Simulation summary

Nb2Ta3Ge4 (space group P2_1/c) by DFT-r2SCAN => total spin moment per formula unit 0.00 μB
CrZnF5 (space group C2/c) by PBE+U => total magnetic moment per formula unit 0.00 μB
Hf5Sc5Si6 (space group Amm2) by DFT-r2SCAN => net moment 0.00 μB/formula unit
Zr5Zn2Sb (space group I4/mcm) by DFT-r2SCAN => net magnetic moment 4.41 μB per formula unit